{"formula": "Al4Au3Ca2In", "sg": "P-4m2", "case": "neutral In-on-Ca antisite (In_Ca), 30-atom supercell, referenced to the pure elements", "xc": "optB88-vdW", "remark": "doubtful: it includes the strain energy of another functional's geometry", "defect formation energy [eV]": 2.47}